Simulation summary

| Compound | Symmetry | Case | Theory | Remark | Result |
|---|---|---|---|---|---|
| Ca2CuIn6Sn2 | P4/mmm | - | r²SCAN | - | ħω_p 5.92 eV; r.m.s. Fermi speed 8.79 ×10⁵ m/s; ρ·λ 13.1 ×10⁻¹⁶ Ω m²; ħω_p,min 5.91 eV; plasma frequency along the direction where it is highest 5.93 eV; product of resistivity and electron mean free path along the most favourable axis 12.8 ×10⁻¹⁶ Ω m² |
| BaCa5 | Cmmm | - | r²SCAN | - | average QTAIM atomic volume of Ba 43.0 Å^3; average QTAIM atomic volume of Ca 47.4 Å^3 |
| NbMnAuSnSi | Pmc21 | - | r²SCAN | - | cell volume per atom 17.6 A^3/atom |
| C24H20Cd2Cl2N12O2 | P-1 | - | r2SCAN+rVV10 | - | E_hull 258 meV atom⁻¹; atomization energy per atom 4.92 eV atom⁻¹; calculated density 1.91 g/cm^3 |
| amorphous Si–C–N–H (45 at.% Si, 22 at.% C, 11 at.% N and 22 at.% H, density 2.372 g/cm³) | - | - | r2SCAN+rVV10 | a learned potential made the glass | harmonic phonon specific heat at 100 K 0.210 J g⁻¹ K⁻¹; harmonic phonon specific heat at 150 K 0.385 J g⁻¹ K⁻¹; harmonic phonon specific heat at 200 K 0.547 J g⁻¹ K⁻¹; harmonic phonon specific heat at 250 K 0.688 J g⁻¹ K⁻¹; harmonic phonon specific heat at 300 K 0.805 J g⁻¹ K⁻¹; harmonic phonon specific heat at 400 K 0.977 J g⁻¹ K⁻¹ |
| AgCuCdSiS4 | I-4 | magnesium-on-copper substitution | r2SCAN with HSE06 band edges | - | (+/0) charge transition level above the VBM 2.08 eV; (+/0) charge transition level below the CBM 0.03 eV |
| BaScZn2 | P4/mmm | - | r²SCAN | - | real part of the dielectric constant at a wavelength of 633 nm -2.6; imaginary part of the relative permittivity at 633 nm 17 |
| RbK2IF8 | I-4m2 | - | r²SCAN | - | rubidium electric field gradient (Vzz) -4.69 ×10²¹ V/m²; EFG asymmetry parameter η at the Rb site 0.00; magnitude of CQ(Rb) 15.1 MHz; highest-frequency Rb NQR line 7.57 MHz; iodine electric field gradient (Vzz) -0.21 ×10²¹ V/m²; EFG asymmetry parameter η at the I site 0.00 |
| L12 Ni3Co | - | biaxially strained by +1.6% in the (001) plane | SOGGA | - | cell volume per atom 10.4 A^3/atom |
| Y5BiTe4 | I4/mmm | - | r2SCAN+rVV10 | - | mean net atomic charge of Y from Bader analysis 1.65 e; mean net atomic charge of Bi from Bader analysis -1.79 e; mean net atomic charge of Te from Bader analysis -1.61 e |
| VNbO4 | P-4m2 | - | r²SCAN | - | formation energy per atom -2.75 eV atom⁻¹ |
| Sr4GeP4 | P-43n | - | r2SCAN+rVV10 and r2SCAN | signs depend on the cell's orientation | piezoelectric strain tensor component d14 2.2 pC/N |